Crystal	Space group	Functional	Result
BeCs2GeTe4	Fddd	r2SCAN+rVV10	unit cell volume (64 atoms) 2482 Å³
Ba4BiTe2Br	I4/mmm	r2SCAN+D4	cell volume (Z = 2) 691.8 Å³
MoScN3	Cmcm	r²SCAN	unit cell volume 241.9 Å³; number of atoms in the cell 20
C10H14ClN5O4	P21/m	r2SCAN+rVV10	conventional cell volume 616.8 Å³; number of formula units Z 2
AlB3PNAs2	Cm	PBEsol	unit cell volume (16 atoms) 201.5 Å³
Ga3PAs2	Imm2	PBE	unit cell volume (12 atoms) 276.5 Å³
InLa2CaN	P4/mmm	HSE06	unit cell volume 130.7 Å³; number of atoms in the cell 5
BaRu2Ge2	I4/mmm	r²SCAN	volume of the unit cell (10 atoms) 213.0 Å³
Zn2SeTe	P1	LDA	cell volume 196.1 Å³; number of formula units Z 2
SnTiSe4O12	P-1	PBEsol	unit cell volume 260.0 Å³; number of formula units Z 1
Ti3HfN4	C2/m	optB88-vdW	volume of the unit cell (16 atoms) 162.3 Å³; volume per atom 10.14 Å³
AlGa4In3N8	Pm	PET-OMat-S (machine-learned potential)	unit cell volume (16 atoms) 209.9 Å³; volume per atom 13.12 Å³
Sn4Mn4Ce3	Immm	r²SCAN	cell volume (Z = 2) 528.9 Å³; volume per atom 24.04 Å³
BaAgBi	P63/mmc	optB88-vdW	unit-cell volume (Z = 2) 200.2 Å³
cubic AlLaO3	-	PBEsol	cell volume V (Z = 1) 53.76 Å³
CuCoWTi	Pm	PBEsol	volume of the unit cell (Z = 2) 105.7 Å³
NaScSe2O6	Pnma	r2SCANh	volume of the unit cell 569.2 Å³; number of formula units Z 4
TlHg2CuSe4	Cm	r²SCAN	unit-cell volume (16 atoms) 441.4 Å³
Al2Cu2SeS3	C2	SOGGA	volume of the conventional unit cell 298.1 Å³; number of atoms in the cell 16; volume per atom 18.63 Å³
delta-Al3Ni2	P-3m1	MACE-MPA-0 (machine-learned potential)	cell volume V (Z = 1) 69.25 Å³; volume per atom 13.85 Å³
Au2Mg3	R-3m	PBEsol	unit cell volume (hexagonal axes, Z = 3) 290.6 Å³
Ga2BaGeSe6	P1	r2SCAN+rVV10	volume of the conventional unit cell 265.4 Å³; number of formula units Z 1
Ta3Nb4V	Im-3m	r²SCAN	conventional cell volume (Z = 2) 283.2 Å³; volume per atom 17.70 Å³
Li3Ge4Cl11	P-1	r2SCAN+D4	volume of the conventional unit cell 435.1 Å³; number of formula units Z 1